First-principles data

When Ti5WO13 (space group C2) is calculated with HSE06, the unit cell volume is 805.6 Å³ and the number of formula units Z is 4.

We ran SevenNet-l3i5 (machine-learned potential) on Ca2CrO4 (space group I4/mmm) and found that its unit cell volume is 171.4 Å³ and its number of formula units Z is 2.

We ran r2SCAN+rVV10 on Ba2Nd2Bi3 (space group R-3m) and found that its unit cell volume (hexagonal axes) is 894.0 Å³ and its number of atoms in the cell is 21.

When SiCO4 (space group Cmmm) is calculated with PBE+D3(BJ), the unit cell volume is 93.30 Å³, the number of atoms in the cell is 12 and the volume per atom is 7.775 Å³.

When Mg2PtO4 (space group Cmmm) is calculated with r2SCAN, the unit cell volume (14 atoms) is 154.7 Å³.

We ran PET-OMat-S (machine-learned potential) on CuS (copper(II) sulfide) (space group Fm-3m) and found that its unit cell volume is 115.4 Å³ and its number of formula units Z is 4.

We ran r2SCAN+rVV10 on CrSI (space group P21/m) and found that its unit cell volume (Z = 2) is 153.1 Å³ and its volume per atom is 25.52 Å³.

When HfSi (hafnium monosilicide) (space group Fm-3m) is calculated with r2SCAN-L, the unit cell volume (Z = 4) is 152.9 Å³ and the volume per atom is 19.11 Å³.

When Sc4Ag2HgAl (space group C2/m) is calculated with PBEsol, the unit cell volume is 315.9 Å³, the number of formula units Z is 2 and the volume per atom is 19.74 Å³.

We ran HSE06 on Ba3Sn2O6 (space group R3c) and found that its unit cell volume (hexagonal axes) is 1191 Å³ and its number of formula units Z is 6.

When Mg5Bi (space group Cmmm) is calculated with r2SCAN, the unit cell volume (Z = 2) is 283.4 Å³.

We ran PBEsol on Ag (silver) and found that its unit cell volume (4 atoms) is 66.48 Å³.

We ran PBEsol on Li4Zn4AsP3 (space group P-43m) and found that its unit cell volume (12 atoms) is 187.7 Å³.

We ran r2SCAN+U on IrVO5 (space group C2/c) and found that its unit cell volume is 366.5 Å³ and its number of formula units Z is 4.

When ZrHf2C2 (space group Immm) is calculated with r2SCAN, the unit cell volume is 152.2 Å³, the number of formula units Z is 2 and the volume per atom is 15.22 Å³.

We ran PBEsol on Co6Pd2SiGe3 (space group P3m1) and found that its unit cell volume (12 atoms) is 143.6 Å³.

We ran PET-MAD-S 1.6+D3(BJ) (machine-learned potential) on LiHF2 (lithium bifluoride) (space group R-3m) and found that its unit cell volume (hexagonal axes, 12 atoms) is 98.20 Å³.

We ran BEEF-vdW on PdRhAg (space group P2/m) and found that its unit cell volume is 96.34 Å³ and its number of formula units Z is 2.

We ran PBEsol on Ni3Fe (space group R-3m) and found that its unit cell volume (hexagonal axes, 12 atoms) is 126.5 Å³ and its volume per atom is 10.54 Å³.

When SbBr11 (space group P-1) is calculated with r2SCAN+rVV10, the unit cell volume (12 atoms) is 399.0 Å³.

We ran PBEsol on Ti2Hf2VN5 (space group I4mm) and found that its unit cell volume (Z = 2) is 202.2 Å³ and its volume per atom is 10.11 Å³.

When NiSn (space group P63/mmc) is calculated with PBEsol, the unit cell volume is 67.01 Å³, the number of atoms in the cell is 4 and the volume per atom is 16.75 Å³.

We ran MACE-MPA-0 (machine-learned potential) on NaSbF6 (sodium hexafluoroantimonate) (space group Fm-3m) and found that its unit cell volume is 643.3 Å³ and its number of formula units Z is 4.

When Ba3SrO4 (space group Pm-3m) is calculated with RPBE, the unit cell volume is 173.0 Å³ and the number of formula units Z is 1.

We ran PBE on Cd2STe (space group R-3m) and found that its unit cell volume (hexagonal axes) is 297.0 Å³ and its number of formula units Z is 3.

When YCuAl (space group P-62m) is calculated with LAK, the unit cell volume (9 atoms) is 176.7 Å³ and the volume per atom is 19.64 Å³.

We ran LDA on ZnSe (zinc selenide) and found that its unit cell volume (Z = 4) is 172.3 Å³.

We ran HSE06 on La2MnNiO6 (space group P21/c) and found that its unit cell volume is 231.6 Å³ and its number of atoms in the cell is 20.

We ran r2SCAN+rVV10 on La2SbTe (space group P4/mmm) and found that its unit cell volume is 136.8 Å³ and its number of formula units Z is 1.

We ran r2SCAN on Fe14Cu3Al10Si (space group Pmm2) and found that its unit cell volume is 350.0 Å³ and its number of atoms in the cell is 28.

When SmCo4Cu (space group P-6m2) is calculated with r2SCAN, the unit cell volume (6 atoms) is 84.12 Å³.

We ran RPBE on NiW2 (space group Fm-3m) and found that its unit cell volume is 196.2 Å³ and its number of atoms in the cell is 12.